First-principles data

Crystal, Space group, Functional, Remark, Result
Ca2InAl, "Fm-3m, cubic", DFT-r2SCAN, -, E_above_hull 72 meV atom⁻¹; cohesive energy 2.93 eV per atom; density of states at the Fermi energy 0.44 per eV per atom; unenhanced Sommerfeld coefficient γ 4.20 mJ/(mol K²); crystallographic density D_x 3.42 g/cm3
BaLaRh, "R-3m, rhombohedral", r²SCAN+rVV10, -, E_above_hull 129 meV atom⁻¹; cohesive energy 4.48 eV per atom; density of states at the Fermi energy 0.51 per eV per atom; unenhanced Sommerfeld coefficient γ 3.57 mJ/(mol K²); crystallographic density D_x 5.70 g/cm3
V2Rh3Pd3, "Pmmm, orthorhombic", DFT-r2SCAN, -, E_above_hull 76 meV atom⁻¹; cohesive energy 5.02 eV per atom; density of states at the Fermi energy 0.93 per eV per atom; unenhanced Sommerfeld coefficient γ 17.44 mJ/(mol K²); crystallographic density D_x 10.83 g/cm3
Sr5Ca6La, "Immm, orthorhombic", DFT-r2SCAN, -, E_above_hull 43 meV atom⁻¹; cohesive energy 2.08 eV per atom; density of states at the Fermi energy 0.85 per eV per atom; unenhanced Sommerfeld coefficient γ 24.0 mJ/(mol K²); crystallographic density D_x 2.36 g/cm3
La4O, "Pm-3m, cubic", DFT-PBEsol, -, lowest Γ-point phonon frequency excluding acoustic modes (imaginary reported as negative) 77.61 cm⁻¹; average linear CTE at room temperature 10.65 ppm/°C; mean Gruneisen parameter ⟨γ⟩ (300 K) 1.103; isobaric heat capacity at room temperature 124.60 J/(mol K); S(298.15 K) 222.35 J/(mol K)
TiW, Fd-3m, DFT-r2SCAN, -, vibrational contribution to the entropy at 50 K 5.4 J/(mol K); vibrational contribution to the entropy at 100 K 20.8 J/(mol K); vibrational contribution to the entropy at 200 K 47.4 J/(mol K); vibrational contribution to the entropy at 298 K 65.6 J/(mol K); vibrational contribution to the entropy at 600 K 99.4 J/(mol K); vibrational contribution to the entropy at 1000 K 124.6 J/(mol K)
Mg4Ag3Ga2, "C2/m, monoclinic", DFT-r2SCAN, -, E_above_hull 59 meV atom⁻¹; cohesive energy 2.48 eV per atom; density of states at the Fermi energy 0.26 per eV per atom; unenhanced Sommerfeld coefficient γ 5.40 mJ/(mol K²); crystallographic density D_x 5.73 g/cm3
Sr3ScIn4, "P4/mmm, tetragonal", DFT-r2SCAN, -, E_above_hull 45 meV atom⁻¹; cohesive energy 2.89 eV per atom; density of states at the Fermi energy 0.56 per eV per atom; unenhanced Sommerfeld coefficient γ 10.56 mJ/(mol K²); crystallographic density D_x 5.28 g/cm3
Na2TeBr6, "R-3, rhombohedral", r²SCAN+rVV10, -, vibrational contribution to the entropy at 50 K 79.2 J/(mol K); vibrational contribution to the entropy at 100 K 180.9 J/(mol K); vibrational contribution to the entropy at 200 K 317.7 J/(mol K); vibrational contribution to the entropy at 298 K 404.1 J/(mol K); vibrational contribution to the entropy at 600 K 558.0 J/(mol K); vibrational contribution to the entropy at 1000 K 672.3 J/(mol K)
Fe3IrAl4, "P4/mmm, tetragonal", PBEsol+DMFT, -, electronic heat capacity coefficient 38.952 mJ/(mol K²)
CaLa2Mg9, "R-3m, rhombohedral", DFT-r2SCAN, -, E_above_hull 54 meV atom⁻¹; cohesive energy 2.20 eV per atom; density of states at the Fermi energy 0.74 per eV per atom; unenhanced Sommerfeld coefficient γ 21.0 mJ/(mol K²); crystallographic density D_x 2.70 g/cm3
CePt3, "Pm-3m, cubic", DFT-r2SCAN, -, E_above_hull 0.0 meV atom⁻¹; cohesive energy 6.26 eV per atom; density of states at the Fermi energy 0.51 per eV per atom; unenhanced Sommerfeld coefficient γ 4.84 mJ/(mol K²); crystallographic density D_x 16.9 g/cm3; formation energy with SOC -0.972 eV per atom
Nb2N3, Pnma, DFT-r2SCAN, -, E_above_hull 13 meV atom⁻¹; cohesive energy 6.57 eV per atom; density of states at the Fermi energy 0.24 per eV per atom; unenhanced Sommerfeld coefficient γ 2.80 mJ/(mol K²); crystallographic density D_x 7.57 g/cm3
Au2Sb3, R-3m, r²SCAN+rVV10, -, E_above_hull 35 meV atom⁻¹; cohesive energy 3.22 eV per atom; density of states at the Fermi energy 0.50 per eV per atom; unenhanced Sommerfeld coefficient γ 5.85 mJ/(mol K²); crystallographic density D_x 10.54 g/cm3; formation energy with SOC -0.028 eV per atom
"Ni–Mo–B glass (50 at.% Ni, 10 at.% Mo and 40 at.% B)", -, DFT-r2SCAN, a learned potential made the glass, DOS at E_F 0.47 per eV per atom; Sommerfeld constant from the bare density of states 1.3 ×10⁻⁴ k_B/K per atom
MoPNSe3, C2/m, "PET-MAD, harmonic, on a structure that the potential relaxed and DFT didn't", -, "ω_upper/ω_lower of the lowest phonon gap (MLIP, 1 if none) 1.19; zero-point energy from a machine-learned potential 55.0 meV atom⁻¹; vibrational entropy at 298 K from a machine-learning potential 163.8 J/(mol K)"